[r2SCAN+rVV10] Ta₃RuNi₄Te₄ [P2/m, monoclinic]: cell volume V = 457.7 Å³, number of formula units Z = 2
[SevenNet-0 (machine-learned potential)] TaMnFe4 [P63mc]: cell volume V = 148.1 Å³, number of atoms in the cell = 12
[r²SCAN] MoWCSi [P3m1, trigonal]: volume of the conventional unit cell = 50.06 Å³, number of formula units Z = 1
[r²SCAN] CuBaSb [P6₃/mmc, hexagonal]: unit-cell volume = 175.4 Å³, number of atoms in the cell = 6, volume per atom = 29.23 Å³
[r²SCAN] MnYC₂ [Amm2, orthorhombic]: cell volume V (Z = 2) = 102.2 Å³
[r2SCAN+rVV10] Rb₃AsTe₄ [I-43m, cubic]: conventional cell volume = 648.8 Å³, number of formula units Z = 2
[r2SCAN+U] VB₂O₄ [C2/c, monoclinic]: unit cell volume (28 atoms) = 224.6 Å³, volume per atom = 8.020 Å³
[r2SCANh] ordered Y₂TiSn₀.₇₅Si₀.₂₅O₇ [P2/m, monoclinic]: volume of the conventional unit cell = 519.2 Å³, number of atoms in the cell = 44, volume per atom = 11.80 Å³
[PBEsol] PbHfSrBaO₆ [Pmm2, orthorhombic]: cell volume (Z = 1) = 147.1 Å³
[PBEsol] In₄AuAg [Pmma, orthorhombic]: volume of the conventional unit cell = 267.8 Å³, number of atoms in the cell = 12, volume per atom = 22.31 Å³
[PBE] Zr₃Sb [Pm-3n, cubic]: conventional cell volume = 177.4 Å³, number of formula units Z = 2
[r²SCAN] Ti₉Mg₇N₁₆ [P2/m, monoclinic]: cell volume V = 309.8 Å³, number of atoms in the cell = 32, volume per atom = 9.680 Å³
[LDA] 2H-tungsten ditelluride [P6₃/mmc, hexagonal]: unit cell volume (Z = 2) = 145.7 Å³
[PBEsol] Al₃As₂Sb [P3m1, trigonal]: unit cell volume = 299.5 Å³, number of atoms in the cell = 12
[r2SCAN+rVV10] AgNbI6 [C2221]: unit cell volume (32 atoms) = 1189 Å³
[r2SCAN+D3(BJ)] TiLi₂Cl₆ [R-3, rhombohedral]: unit cell volume (hexagonal axes, 27 atoms) = 563.8 Å³